DFT results

formula	symmetry	functional	result
KBiF6	Ia-3	r²SCAN	electron effective mass for density of states calculations 1.4 m_e; 300 K effective density of conduction-band states N$_C$ 4.2e+19 per cm³; energy of the next conduction band above the lowest one 0.36 eV; effective mass of holes 20 m_e; density of states effective mass of holes 12 m_e; N$_v$ at 300 K 9.9e+20 per cm³
LiMnS$_5$Y$_2$	Cmc2$_1$	r²SCAN	electron effective mass for density of states calculations 0.80 m_e; 300 K effective density of conduction-band states N$_C$ 1.8e+19 per cm³; CB1–CB2 separation within the CBM spin channel 0.68 eV; effective mass of holes 2.4 m_e; density of states effective mass of holes 3.2 m_e; N$_v$ at 300 K 1.4e+20 per cm³
F$_3$Li	R$\bar{3}$m	r²SCAN	electron effective mass for density of states calculations 3.4 m_e; 300 K effective density of conduction-band states N$_C$ 1.5e+20 per cm³; effective mass of holes 4.6 m_e; density of states effective mass of holes 20 m_e; N$_v$ at 300 K 2.3e+21 per cm³; VB1–VB2 splitting 0.00 eV
NaLiZn2Cl6	C2/c	r2SCAN+rVV10	electron effective mass for density of states calculations 0.48 m_e; 300 K effective density of conduction-band states N$_C$ 8.2e+18 per cm³; energy of the next conduction band above the lowest one 0.91 eV; effective mass of holes 2.2 m_e; density of states effective mass of holes 5.3 m_e; N$_v$ at 300 K 3e+20 per cm³
CaSr$_4$Te$_5$	I4/mmm	r2SCAN+rVV10	electron effective mass for density of states calculations 0.85 m_e; 300 K effective density of conduction-band states N$_C$ 2e+19 per cm³; energy of the next conduction band above the lowest one 0.08 eV; effective mass of holes 0.67 m_e; density of states effective mass of holes 1.2 m_e; N$_v$ at 300 K 3.4e+19 per cm³
Br$_6$Fr$_2$LiY	Fm$\bar{3}$m	r2SCAN+rVV10	electron effective mass for density of states calculations 4.1 m_e; 300 K effective density of conduction-band states N$_C$ 2.1e+20 per cm³; energy of the next conduction band above the lowest one 0.00 eV; effective mass of holes 1.7 m_e; density of states effective mass of holes 6.8 m_e; N$_v$ at 300 K 4.4e+20 per cm³
BaCl$_8$Na$_2$Np	P2/m	r2SCAN+rVV10	electron effective mass for density of states calculations 9.3 m_e; 300 K effective density of conduction-band states N$_C$ 7.1e+20 per cm³; CB1–CB2 separation within the CBM spin channel 0.00 eV; exchange splitting between the conduction band minima of the two spin channels 0.55 eV; effective mass of holes 1.5 m_e; density of states effective mass of holes 3.7 m_e
C$_{12}$H$_{10}$N$_2$O$_5$Pb	Cc	r2SCAN+rVV10	electron effective mass for density of states calculations 8.6 m_e; 300 K effective density of conduction-band states N$_C$ 6.4e+20 per cm³; energy of the next conduction band above the lowest one 0.00 eV; effective mass of holes 9.6 m_e; density of states effective mass of holes 8.0 m_e; N$_v$ at 300 K 5.7e+20 per cm³
Br$_6$K$_2$Pu	C2/m	r2SCAN+rVV10	electron effective mass for density of states calculations 7.4 m_e; 300 K effective density of conduction-band states N$_C$ 5.1e+20 per cm³; CB1–CB2 separation within the CBM spin channel 0.18 eV; exchange splitting between the conduction band minima of the two spin channels 1.15 eV; effective mass of holes 3.8 m_e; density of states effective mass of holes 3.7 m_e
LiPb2YTe4	P2/m	r2SCAN+rVV10	electron effective mass for density of states calculations 1.4 m_e; 300 K effective density of conduction-band states N$_C$ 4e+19 per cm³; energy of the next conduction band above the lowest one 0.53 eV; effective mass of holes 0.26 m_e; density of states effective mass of holes 0.24 m_e; N$_v$ at 300 K 2.9e+18 per cm³
KNa3Cu2P2	Pm	r²SCAN	electron effective mass for density of states calculations 0.39 m_e; 300 K effective density of conduction-band states N$_C$ 6.1e+18 per cm³; energy of the next conduction band above the lowest one 0.59 eV; effective mass of holes 1.1 m_e; density of states effective mass of holes 1.9 m_e; N$_v$ at 300 K 6.8e+19 per cm³
CaO$_4$Se	P2$_1$/c	r²SCAN	electron effective mass for density of states calculations 0.62 m_e; 300 K effective density of conduction-band states N$_C$ 1.2e+19 per cm³; energy of the next conduction band above the lowest one 0.98 eV; effective mass of holes 10 m_e; density of states effective mass of holes 10 m_e; N$_v$ at 300 K 8.5e+20 per cm³